First-principles data

LaPd2Ga5 [Immm] by r²SCAN => gallium 4s occupation number per atom 1.1, occupied Ga 4s band centre relative to E_F -6.68 eV, gallium 4p occupation number per atom 2.0, occupied Ga 4p band centre relative to E_F -3.68 eV
BaGa2Al2 [I4/mmm] by r²SCAN => aluminum 3p occupation number per atom 2.3, occupied Al 3p band centre relative to E_F -2.98 eV
Hf2Nb4Al3C3 [C2/c] by r²SCAN => carbon 2p occupation number per atom 3.2, occupied C 2p band centre relative to E_F -4.30 eV
cobalt fluoride [Pnma] by r²SCAN+U => cobalt 3d occupation number per atom 7.1, Co 3d-band center vs. VBM (occupied states) -2.09 eV, fluorine 2p occupation number per atom 5.7, F 2p-band center vs. VBM (occupied states) -4.02 eV
HfMn6Ga6 [Imm2] by r²SCAN => gallium 4p occupation number per atom 2.4, occupied Ga 4p band centre relative to E_F -3.45 eV
CsNpNbO6 [Imma] by r²SCAN+U => cesium 5p occupation number per atom 6.0, Cs 5p-band center vs. VBM (occupied states) -6.48 eV, neptunium 6d occupation number per atom 1.6, Np 6d-band center vs. VBM (occupied states) -3.24 eV, neptunium 5f occupation number per atom 3.5, Np 5f-band center vs. VBM (occupied states) -1.46 eV
TlSnVI6 [P312] by r²SCAN+U+rVV10 => thallium 6s occupation number per atom 2.0, Tl 6s-band center vs. VBM (occupied states) -4.47 eV, thallium 6p occupation number per atom 1.0, tin 5s occupation number per atom 1.7, Sn 5s-band center vs. VBM (occupied states) -6.11 eV, tin 5p occupation number per atom 1.9
InTi4Te8 [R3m] by r²SCAN+rVV10 => indium 5s occupation number per atom 1.1, In 5s-band center vs. VBM (occupied states) -6.38 eV, indium 5p occupation number per atom 1.8, titanium 3d occupation number per atom 2.8, Ti 3d-band center vs. VBM (occupied states) -1.78 eV, tellurium 5s occupation number per atom 1.8
Ag4Au4Te [I4/mmm] by r²SCAN => silver 4d occupation number per atom 9.9, occupied Ag 4d band centre relative to E_F -4.67 eV, gold 5d occupation number per atom 9.8, occupied Au 5d band centre relative to E_F -4.28 eV, tellurium 5s occupation number per atom 1.9, occupied Te 5s band centre relative to E_F -11.93 eV
Sr2Y2Sn2O [I4/mmm] by r²SCAN => yttrium 4d occupation number per atom 1.8, occupied Y 4d band centre relative to E_F -2.87 eV, tin 5s occupation number per atom 1.5, occupied Sn 5s band centre relative to E_F -7.12 eV, tin 5p occupation number per atom 3.9, occupied Sn 5p band centre relative to E_F -1.59 eV
Y5AgSn3 [P63/mcm] by r²SCAN => tin 5p occupation number per atom 3.2, occupied Sn 5p band centre relative to E_F -2.12 eV
Ca4AgZn [P4/mmm] by r²SCAN => silver 4d occupation number per atom 9.9, occupied Ag 4d band centre relative to E_F -4.99 eV, zinc 3d occupation number per atom 10, occupied Zn 3d band centre relative to E_F -7.13 eV
C8H5F3OS [P21/c] by r²SCAN+rVV10 => sulfur 3p occupation number per atom 3.9, S 3p-band center vs. VBM (occupied states) -2.49 eV, fluorine 2p occupation number per atom 5.1, F 2p-band center vs. VBM (occupied states) -5.80 eV
KLiPuO3 [P21/m] by r²SCAN+U => potassium 3p occupation number per atom 6.0, K 3p-band center vs. VBM (occupied states) -13.63 eV, plutonium 6d occupation number per atom 1.4, Pu 6d-band center vs. VBM (occupied states) -3.66 eV, plutonium 5f occupation number per atom 4.8, Pu 5f-band center vs. VBM (occupied states) -1.53 eV
CsAsP2O8 [P-3] by r²SCAN => cesium 5p occupation number per atom 6.0, Cs 5p-band center vs. VBM (occupied states) -5.13 eV, arsenic 4s occupation number per atom 0.6, As 4s-band center vs. VBM (occupied states) -11.61 eV, arsenic 4p occupation number per atom 1.2, As 4p-band center vs. VBM (occupied states) -7.87 eV
RbV3O8 [P21/m] by r²SCAN => rubidium 4p occupation number per atom 6.0, Rb 4p-band center vs. VBM (occupied states) -8.01 eV, vanadium 3d occupation number per atom 2.9, V 3d-band center vs. VBM (occupied states) -3.14 eV, oxygen 2p occupation number per atom 4.7, O 2p-band center vs. VBM (occupied states) -2.22 eV